* AuCoIn [No. 194]: SevenNet-l3i5 (machine-learned potential) unit cell volume (6 atoms) 99.31 Å³
* Ga3Al2N4P [No. 160]: r²SCAN cell volume V (hexagonal axes) 374.8 Å³, number of formula units Z 3, volume per atom 12.49 Å³